First-principles data

Q: What does r²SCAN give for monoclinic Cs2SrZn2Se4 in C2/m?
A: The direction-averaged optical dielectric constant is 4.536 and the mean long-wavelength refractive index is 2.130.

Task: estimate the AK13 result for tetragonal GaAl4N5 in I4/m.
Answer: direction-averaged optical dielectric constant 5.095, mean long-wavelength refractive index 2.257 and double refraction (n_e − n_o) 0.013